With r²SCAN + spin-orbit coupling, we obtain for conduction-band electrons in γ-manganese tetraphosphide (remark: The undoped crystal's own electrons and holes change the coefficient by 10 μV/K or more up to 10¹⁸ per cm³ at 600 K and up to 10²⁰ at 900 K, and the second set's often at heavier doping and lower temperature too. Those values, of which some even have their sign reversed, hang on the gap, and on giving electrons and holes the same relaxation time. r2SCAN usually makes a gap too narrow. HSE06 gives these bands a gap of 1.70 eV) a thermopower S with 1e+18 carriers/cm³ at 900 K of 130 μV/K, a thermopower S with 1e+19 carriers/cm³ at 900 K of -124 μV/K, a thermopower S with 1e+20 carriers/cm³ at 900 K of -381 μV/K and a thermopower S with 1e+21 carriers/cm³ at 900 K of -196 μV/K.
With r²SCAN, we obtain for Hf2PdSi2 (C2/m, no. 12) a formation energy from the elements of -0.89 eV atom⁻¹.
Calculations on SrMgGa3 (I-4m2, no. 119) (using the SrMgAl3 cell parameters) with SevenNet-0 (machine-learned potential) yield a wavenumber of the lowest-lying optical phonon at the Brillouin zone centre (negative if imaginary) of 46.77 cm^-1.
Calculations on W2FeSn (Pmmm, no. 47) with r²SCAN (remark: the magnetic order is undecided) yield a net magnetic moment μ of 0.68 μB/atom.
With r²SCAN with HSE06 band edges, we obtain for Cl on O's site in CsCa(N3)3·H2O (P-1) (in equilibrium with the phases into which the crystal would decompose) a formation energy at the VBM for charge state -1 of 4.96 eV.
With r²SCAN+U, we obtain for Sr3YFeO6 (10-11) (R-3c, no. 167) (top layer a half layer of Fe, then O) a filled surface-state position with respect to the VB maximum of 0.31 eV, a lowest empty surface level below the bottom of the conduction band of 1.26 eV and a mean in-plane tensile surface stress of -0.3 N/m.
Calculations on a (010) slab of K2Ti2O5 (potassium dititanate) (C2/m, no. 12) (5.7 Å thin film) with HSE yield a surface ionization potential (IP) of 6.37 eV.
Calculations on the (110) surface of Sc4C3 (I-43d) (ending in half a plane of C over C and Sc, from the bulk band edges) with HSE yield a CBM depth below vacuum of 2.66 eV.
With r²SCAN with HSE06 band edges, we obtain for lithium on the strontium site in Sr3Ge2B6O16 (P-1, no. 2) (1a position with (x, y, z) = (0, 0, 0)) (remark: further charges may be stable) a ZPL position for electron capture by a center of charge 0 of 4.67 eV, a Franck–Condon relaxation energy on electron trapping by the 0 charge state of 1.54 eV, an avg. phonon energy (e⁻ capture at q = 0) of 88 meV, a classical nonradiative multiphonon (NMP) barrier for electron capture in charge state 0 of 1.59 eV, a peak emission energy Eem for electron capture at charge 0 (if radiative) of 3.13 eV and a FWHM at 300 K of the luminescence from electron capture by a centre of charge 0 of 0.90 eV.
Calculations on HfZr2GeO8 (Cmmm, no. 65) with GGA-PBEsol yield a Debye temperature derived from elastic moduli of 579.3 K.
Calculations on Ti4N5 (I4/m) with r²SCAN with the coupling to phonons yield a γ (r2SCAN) of 9.39 mJ/(mol K²).
Calculations on Y2MoCo2 (Immm, no. 71) with vdW-DF-cx (remark: doubtful: it includes the strain energy of another functional's geometry) yield a formation energy from the elements of -0.14 eV atom⁻¹.
Calculations on RhSbSe (P213, no. 198) with r²SCAN yield a formation energy from the elements of -0.64 eV atom⁻¹.
With r²SCAN+rVV10, we obtain for BaHgGa2Br8 (R-3, no. 148) a formation energy from the elements of -1.20 eV atom⁻¹.
With r²SCAN+rVV10, we obtain for BaSn2O3 (C2/m, no. 12) a CBM effective mass of 0.67 m₀.
Calculations on glassy Fe7B3 with r²SCAN (remark: a learned potential made the glass) yield a mass density ρm of 7.148 g/cm^3, an average coordination number of 11.985, an average nearest-neighbor bond length of 2.412 Å and an E_form of -0.021 eV atom⁻¹.
Calculations on Rb2LiRhCl6 (P-3m1, no. 164) with HSE yield a theoretical band gap of 3.33 eV.
With HSE06 + spin-orbit coupling, we obtain for conduction-band electrons in wurtzite boron phosphide a thermopower S with 1e+18 carriers/cm³ at 600 K of -533 μV/K, a thermopower S with 1e+19 carriers/cm³ at 600 K of -339 μV/K, a thermopower S with 1e+20 carriers/cm³ at 600 K of -179 μV/K and a thermopower S with 1e+21 carriers/cm³ at 600 K of -83 μV/K.
Calculations on Nd3Ni6Ga2 (Im-3m, no. 229) with r²SCAN yield a Vzz(Ni) of -2.40 ×10²¹ V/m², an asymmetry parameter of the electric field gradient at Ni of 0.01, an abs(CQ) for Ni of 9.40 MHz, a highest zero-field quadrupole resonance frequency of the Ni nuclei of 4.70 MHz, a Vzz(Ga) of 3.30 ×10²¹ V/m² and an asymmetry parameter of the electric field gradient at Ga of 0.00.
With PET-OMat-S (machine-learned potential), we obtain for MgCu5Sn (P4/mmm, no. 123) an elastic tensor component C11 of 91.31 GPa, an elastic tensor component C12 of 93.97 GPa, an elastic tensor component C13 of 71.97 GPa, an elastic tensor component C33 of 135.5 GPa and an elastic tensor component C44 of 27.97 GPa.
Calculations on UCoAl (P-62m) with r²SCAN yield a net magnetic moment μ of 0.53 μB/atom.
Calculations on tetragonal MnAl (201)/hexagonal Pr (0001) with r²SCAN+rVV10 yield an interfacial work of separation of 2.32 J m⁻², a shortest interatomic distance across the interface of 2.68 Å and a contact potential difference Φ(film) − Φ(substrate) of 0.91 eV.
With WC, we obtain for UCoGa5 (P4/mmm, no. 123) (+1.5% biaxial strain in (001), no Poisson relaxation) a D(E) averaged from about 0.2 eV below to about 0.2 eV above EF of 0.677 states/eV per atom.
With HSE, we obtain for K2HBr (Pnma, no. 62) a theoretical lowest direct bandgap of 4.94 eV and a theoretical energy gap including spin-orbit interaction of 4.69 eV.